Simulation summary

At the r2SCAN+rVV10 level, Ca1 I8 Sn3 [R-3m] shows a principal component of the electric field gradient at the calcium site of 0.20 ×10²¹ V/m², a Ca quadrupolar asymmetry parameter ηQ of 0.00, a magnitude of CQ(Ca) of 0.201 MHz and a maximum calcium nuclear quadrupole resonance (NQR) frequency of 0.043 MHz. According to r2SCAN+rVV10, C26H24Cl2N8NiO10S2 [P-1] has a principal component of the electric field gradient at the nickel site of 3.32 ×10²¹ V/m², a Ni quadrupolar asymmetry parameter ηQ of 0.50, a magnitude of CQ(Ni) of 13.0 MHz, a maximum nickel nuclear quadrupole resonance (NQR) frequency of 6.77 MHz, a principal component of the electric field gradient at the sulfur site of 14.9 ×10²¹ V/m² and a S quadrupolar asymmetry parameter ηQ of 0.48. At the r2SCAN level, Mo1 Pt1 Rh6 [P4/mmm] shows a principal component of the electric field gradient at the molybdenum site of -0.59 ×10²¹ V/m², a Mo quadrupolar asymmetry parameter ηQ of 0.00, a magnitude of CQ(Mo) of 0.314 MHz and a maximum molybdenum nuclear quadrupole resonance (NQR) frequency of 0.094 MHz. At the r2SCAN+rVV10 level, Bi1 Eu1 Pb2 [P4/mmm] shows a principal component of the electric field gradient at the europium site of 3.44 ×10²¹ V/m², a Eu quadrupolar asymmetry parameter ηQ of 0.00, a magnitude of CQ(Eu) of 75.1 MHz, a maximum europium nuclear quadrupole resonance (NQR) frequency of 22.5 MHz, a principal component of the electric field gradient at the lead site of 33.2 ×10²¹ V/m² and a Pb quadrupolar asymmetry parameter ηQ of 0.62. At the r2SCAN level, Au1 Co1 Nb1 [Cmcm] shows a principal component of the electric field gradient at the niobium site of 2.37 ×10²¹ V/m², a Nb quadrupolar asymmetry parameter ηQ of 0.11, a magnitude of CQ(Nb) of 18.3 MHz, a maximum niobium nuclear quadrupole resonance (NQR) frequency of 3.06 MHz, a principal component of the electric field gradient at the cobalt site of 2.91 ×10²¹ V/m² and a Co quadrupolar asymmetry parameter ηQ of 0.44. At the r2SCAN+U level, Cd1 Co2 F8 Mg1 [Cmmm] shows a principal component of the electric field gradient at the cobalt site of -9.48 ×10²¹ V/m², a Co quadrupolar asymmetry parameter ηQ of 0.09, a magnitude of CQ(Co) of 96.3 MHz and a maximum cobalt nuclear quadrupole resonance (NQR) frequency of 20.6 MHz. According to r2SCAN, Ir1 La2 O2 P2 Zr1 [P-4m2] has a principal component of the electric field gradient at the lanthanum site of 4.18 ×10²¹ V/m², a La quadrupolar asymmetry parameter ηQ of 0.65, a magnitude of CQ(La) of 20.8 MHz, a maximum lanthanum nuclear quadrupole resonance (NQR) frequency of 4.27 MHz, a principal component of the electric field gradient at the zirconium site of 10.0 ×10²¹ V/m² and a Zr quadrupolar asymmetry parameter ηQ of 0.00. According to r2SCAN, In3 Sn1 Sr3 [C2/m] has a principal component of the electric field gradient at the tin site of -4.41 ×10²¹ V/m² and a Sn quadrupolar asymmetry parameter ηQ of 0.23. According to r2SCAN, O6 W1 Y2 [P2/c] has a principal component of the electric field gradient at the tungsten site of -27.5 ×10²¹ V/m² and a W quadrupolar asymmetry parameter ηQ of 0.34. At the r2SCAN level, Pd9 Sn4 Sr2 [P-3m1] shows a principal component of the electric field gradient at the strontium site of -4.35 ×10²¹ V/m², a Sr quadrupolar asymmetry parameter ηQ of 0.00, a magnitude of CQ(Sr) of 32.1 MHz and a maximum strontium nuclear quadrupole resonance (NQR) frequency of 5.34 MHz. At the r2SCAN+rVV10 level, Br6 Mg1 Rb4 [R-3c] shows a principal component of the electric field gradient at the magnesium site of -0.021 ×10²¹ V/m², a Mg quadrupolar asymmetry parameter ηQ of 0.00, a magnitude of CQ(Mg) of 0.099 MHz, a maximum magnesium nuclear quadrupole resonance (NQR) frequency of 0.030 MHz, a principal component of the electric field gradient at the bromine site of 9.89 ×10²¹ V/m² and a Br quadrupolar asymmetry parameter ηQ of 0.26. At the r2SCAN level, Au1 Ga1 Nb1 Zn1 [Pmmm] shows a principal component of the electric field gradient at the niobium site of 0.98 ×10²¹ V/m², a Nb quadrupolar asymmetry parameter ηQ of 0.73, a magnitude of CQ(Nb) of 7.56 MHz, a maximum niobium nuclear quadrupole resonance (NQR) frequency of 1.20 MHz, a principal component of the electric field gradient at the zinc site of 4.39 ×10²¹ V/m² and a Zn quadrupolar asymmetry parameter ηQ of 0.44. According to r2SCAN, AcAg2InF8 [P2/m] has a principal component of the electric field gradient at the actinium site of 20.9 ×10²¹ V/m² and an Ac quadrupolar asymmetry parameter ηQ of 0.23. According to r2SCAN, Ir1 Nb6 Ti12 [R-3] has a principal component of the electric field gradient at the niobium site of -5.21 ×10²¹ V/m², a Nb quadrupolar asymmetry parameter ηQ of 0.52, a magnitude of CQ(Nb) of 40.3 MHz and a maximum niobium nuclear quadrupole resonance (NQR) frequency of 6.57 MHz. According to r2SCAN+rVV10, Cl6 Eu1 Fr2 Rb1 [R-3m] has a principal component of the electric field gradient at the francium site of 3.62 ×10²¹ V/m², a Fr quadrupolar asymmetry parameter ηQ of 0.00, a principal component of the electric field gradient at the rubidium site of -3.55 ×10²¹ V/m², a Rb quadrupolar asymmetry parameter ηQ of 0.00, a magnitude of CQ(Rb) of 11.5 MHz and a maximum rubidium nuclear quadrupole resonance (NQR) frequency of 5.73 MHz. According to r2SCAN, In3 Ir1 Sr1 [Pnma] has a principal component of the electric field gradient at the strontium site of 4.66 ×10²¹ V/m², a Sr quadrupolar asymmetry parameter ηQ of 0.67, a magnitude of CQ(Sr) of 34.4 MHz and a maximum strontium nuclear quadrupole resonance (NQR) frequency of 5.51 MHz. At the r2SCAN level, Cu5 Ga1 Ge1 [Cmcm] shows a principal component of the electric field gradient at the gallium site of 10.8 ×10²¹ V/m², a Ga quadrupolar asymmetry parameter ηQ of 0.44, a magnitude of CQ(Ga) of 44.6 MHz, a maximum gallium nuclear quadrupole resonance (NQR) frequency of 23.0 MHz, a principal component of the electric field gradient at the germanium site of 5.20 ×10²¹ V/m² and a Ge quadrupolar asymmetry parameter ηQ of 0.42. According to r2SCAN+rVV10, La3 S2 Sn1 [Immm] has a principal component of the electric field gradient at the tin site of 4.25 ×10²¹ V/m², a Sn quadrupolar asymmetry parameter ηQ of 0.05, a principal component of the electric field gradient at the sulfur site of -0.83 ×10²¹ V/m², a S quadrupolar asymmetry parameter ηQ of 0.46, a magnitude of CQ(S) of 1.40 MHz and a maximum sulfur nuclear quadrupole resonance (NQR) frequency of 0.725 MHz. According to r2SCAN, BaSrZn4 [Immm] has a principal component of the electric field gradient at the barium site of -7.39 ×10²¹ V/m², a Ba quadrupolar asymmetry parameter ηQ of 0.19, a magnitude of CQ(Ba) of 42.2 MHz, a maximum barium nuclear quadrupole resonance (NQR) frequency of 21.2 MHz, a principal component of the electric field gradient at the strontium site of -2.86 ×10²¹ V/m² and a Sr quadrupolar asymmetry parameter ηQ of 0.84. According to r2SCAN, Al1 Ba2 Ge1 Pt6 [C2/m] has a principal component of the electric field gradient at the barium site of 4.40 ×10²¹ V/m², a Ba quadrupolar asymmetry parameter ηQ of 0.70, a magnitude of CQ(Ba) of 25.1 MHz, a maximum barium nuclear quadrupole resonance (NQR) frequency of 13.5 MHz, a principal component of the electric field gradient at the aluminum site of -4.22 ×10²¹ V/m² and an Al quadrupolar asymmetry parameter ηQ of 0.13. According to r2SCAN, CrB-type SrSi [Cmcm] has a principal component of the electric field gradient at the strontium site of -1.54 ×10²¹ V/m², a Sr quadrupolar asymmetry parameter ηQ of 0.71, a magnitude of CQ(Sr) of 11.4 MHz, a maximum strontium nuclear quadrupole resonance (NQR) frequency of 1.81 MHz, a principal component of the electric field gradient at the silicon site of -3.53 ×10²¹ V/m² and a Si quadrupolar asymmetry parameter ηQ of 0.90. According to r2SCAN, RuIrGe2 [Pmc21] has a principal component of the electric field gradient at the ruthenium site of 5.40 ×10²¹ V/m², a Ru quadrupolar asymmetry parameter ηQ of 0.86, a magnitude of CQ(Ru) of 60.0 MHz and a maximum ruthenium nuclear quadrupole resonance (NQR) frequency of 16.2 MHz. According to r2SCAN, CeMn2B6 [Immm] has a principal component of the electric field gradient at the manganese site of -2.93 ×10²¹ V/m², a Mn quadrupolar asymmetry parameter ηQ of 0.72, a magnitude of CQ(Mn) of 23.4 MHz and a maximum manganese nuclear quadrupole resonance (NQR) frequency of 6.47 MHz. According to r2SCAN, Fe1 Ir2 Ni1 [I4/mmm] has a principal component of the electric field gradient at the iron site of -1.96 ×10²¹ V/m², a Fe quadrupolar asymmetry parameter ηQ of 0.16, a principal component of the electric field gradient at the nickel site of 0.55 ×10²¹ V/m², a magnitude of CQ(Ni) of 2.14 MHz and a maximum nickel nuclear quadrupole resonance (NQR) frequency of 1.08 MHz. At the r2SCAN level, TiNiP [Pnma] shows a principal component of the electric field gradient at the titanium site of 1.20 ×10²¹ V/m², a Ti quadrupolar asymmetry parameter ηQ of 0.24, a magnitude of CQ(Ti) of 7.15 MHz, a maximum titanium nuclear quadrupole resonance (NQR) frequency of 1.52 MHz, a principal component of the electric field gradient at the nickel site of 1.83 ×10²¹ V/m² and a Ni quadrupolar asymmetry parameter ηQ of 0.03. According to r2SCAN, Ag1 Pu1 S3 Tl1 [Cmcm] has a principal component of the electric field gradient at the thallium site of -5.30 ×10²¹ V/m², a Tl quadrupolar asymmetry parameter ηQ of 0.03, a principal component of the electric field gradient at the silver site of -7.61 ×10²¹ V/m² and an Ag quadrupolar asymmetry parameter ηQ of 0.08. According to r2SCAN, Ag1 Pd5 Ti4 [P4/mmm] has a principal component of the electric field gradient at the silver site of -0.65 ×10²¹ V/m² and an Ag quadrupolar asymmetry parameter ηQ of 0.00. According to r2SCAN, Ba3 In2 Pt7 [R-3m] has a principal component of the electric field gradient at the indium site of -14.7 ×10²¹ V/m², an In quadrupolar asymmetry parameter ηQ of 0.00, a magnitude of CQ(In) of 274 MHz and a maximum indium nuclear quadrupole resonance (NQR) frequency of 45.6 MHz. According to r2SCAN, Al1 Bi1 O6 Te1 [P312] has a principal component of the electric field gradient at the bismuth site of -11.3 ×10²¹ V/m², a Bi quadrupolar asymmetry parameter ηQ of 0.00, a magnitude of CQ(Bi) of 115 MHz, a maximum bismuth nuclear quadrupole resonance (NQR) frequency of 19.1 MHz, a principal component of the electric field gradient at the aluminum site of 0.49 ×10²¹ V/m² and an Al quadrupolar asymmetry parameter ηQ of 0.00. At the r2SCAN level, Ca5 Fe1 Pb3 [P63/mcm] shows a principal component of the electric field gradient at the iron site of 8.47 ×10²¹ V/m², a Fe quadrupolar asymmetry parameter ηQ of 0.07, a principal component of the electric field gradient at the lead site of -43.0 ×10²¹ V/m² and a Pb quadrupolar asymmetry parameter ηQ of 0.28. At the r2SCAN level, CsHF3 [P21/c] shows a principal component of the electric field gradient at the cesium site of -2.30 ×10²¹ V/m², a Cs quadrupolar asymmetry parameter ηQ of 0.47, a magnitude of CQ(Cs) of 0.191 MHz, a maximum cesium nuclear quadrupole resonance (NQR) frequency of 0.040 MHz, a principal component of the electric field gradient at the hydrogen site of 1.08 ×10²¹ V/m² and a H quadrupolar asymmetry parameter ηQ of 0.07. At the r2SCAN level, Y6Ga2S [P21/c] shows a principal component of the electric field gradient at the gallium site of -5.26 ×10²¹ V/m², a Ga quadrupolar asymmetry parameter ηQ of 0.67, a magnitude of CQ(Ga) of 21.7 MHz, a maximum gallium nuclear quadrupole resonance (NQR) frequency of 11.7 MHz, a principal component of the electric field gradient at the sulfur site of -1.67 ×10²¹ V/m² and a S quadrupolar asymmetry parameter ηQ of 0.67.